Computed values

Compound; Space group; Method; Remark; Volume [Å³ per atom]
CsCuHfSe3; Cmcm; r2SCAN+rVV10; -; 26.0
Er2NiRhSb2; P-4m2; r2SCAN+rVV10; -; 21.4
Fe8GaP4; I4/m; MACE-MPA-0 (machine-learned potential); -; 11.8
Zr3NbTi4Ge4; Amm2; DFT (r2SCAN); -; 17.6
ordered Fe3Sn0.5Si0.5; R-3m; LAK; doubtful; 13.5
BeSnAsP; Cc; r2SCAN+rVV10; -; 20.8
Ag2AlGeSe4; I-4; r2SCAN+rVV10; -; 25.4
EuGaF6; Fm-3m; DFT (r2SCAN); -; 17.4